Simulation summary

Compound	Space group	Method	CIE L*	a* value	Color parameter b*	C* (CIELAB color)
In1 N1 Sn1 Sr2	P21/m	r²SCAN+rVV10	72	-2	-3	3